Simulation summary

B33 NiTi, under biaxial strain of -1.5% in the (001) plane, other dimensions fixed by HSEsol => lowest optical phonon at the zone centre (negative if imaginary) 172.4 cm⁻¹
ordered In0.5Al0.5Se (010) (P-1, no. 2), 15.1 Å thick by DFT-HSE06 => surface ionization energy 5.33 eV
ferroelectric orthorhombic HfO2, complex of La at the Hf position and Ta at the Hf position by DFT-HSE06 (remark: some electrons of La_Hf–Ta_Hf(-6) may be the host's own; La_Hf–Ta_Hf(-6) may not be converged; shallow levels aren't counted) => lowest stable charge -6 e
ordered Ga0.75Al0.25N (Pm, no. 6), Fe at the Al position by r2SCAN, against HSE06's band edges => defect's donor level, below the conduction-band bottom 3.09 eV, defect's acceptor level, above the valence-band top 3.19 eV, defect's deepest level, from the nearer band edge 0.62 eV
AgMgCrF6 (P-31c), at 600 K by r2SCAN+U => median free path (heat carriers) 2.8 nm, median speed (heat carriers) 1.9 km/s, median lifetime (heat carriers) 1.6 ps
LaRu2GeP (I4mm), (001) surface, ending in La over P and, on the other side, ending in Ge over 2 Ru by DFT-r2SCAN => mean surface energy 1.15 J/m², mean tensile surface stress averaged over directions 1.0 N/m
chalcopyrite CuAlS2 (I-42d) by r2SCANh => calculated band gap 3.00 eV [lab value: band gap = 3.5 eV (chalcopyrite)]
K3SnAs3 (Cm, no. 8) by r2SCAN+rVV10 => band centre from the Fermi level (filled shells, As 4s) -10.74 eV, electrons per atom (filled shells, As 4p) 3.8, band centre from the Fermi level (filled shells, As 4p) -2.71 eV
Y4Au3Sb (I4/mmm, no. 139) by DFT-r2SCAN => volume 24.1 Å³/atom
C34H22F4 (P-1, no. 2) by r2SCAN+rVV10 => formation energy -0.10 eV/atom
Rh3In (I4/mmm) by DFT-r2SCAN => bulk modulus 215 GPa
BaIn2O4 (P2_1/m, no. 11) by DFT-r2SCAN => elastic constant (C11) 238 GPa, elastic constant (C12) 62.7 GPa, elastic constant (C13) 61.0 GPa, elastic constant (C22) 167 GPa, elastic constant (C23) 82.5 GPa, elastic constant (C33) 180 GPa
CaPtP (P2_13, no. 198) by DFT-r2SCAN => states at the Fermi level per eV per atom of its element (Ca 3d) 0.15, states at the Fermi level per eV per atom of its element (Pt 5d) 0.13, states at the Fermi level per eV per atom of its element (P 3p) 0.17
RhCu2In (P4/mmm) by DFT-PBEsol => volume 14.0 Å³/atom
Ba6Mg23In (Fm-3m, no. 225) by DFT-r2SCAN => site moments (Ba) 0.05 μB, site moments (In) 0.58 μB
Cs5ThSe4 (C2/m, no. 12) by r2SCAN+rVV10 => magnetic moment 0.08 μB/atom